Calculated properties

Compound  Symmetry  System  Theory  Result
AgCr2Te4  Fd-3m  -  r2SCAN+rVV10  imaginary part of the dielectric constant due to interband transitions at 3 eV 10; imaginary part of the dielectric constant due to interband transitions at 5 eV 6.3
ordered ScTe0.5Se0.5(11-20) slab  P63/mmc, no. 194  3.9 Å film  PET-OMat-S (machine-learned potential)  E_surf 0.49 J m-2
KNaCdO2  C2/m  -  HSE06  lowest ω_opt(Γ) (< 0 if imaginary) 57.12 cm⁻¹
Ba4GdMn3O12  R-3m, no. 166  -  r2SCAN  Curie temperature TC 52 K; magnon bandwidth 28 meV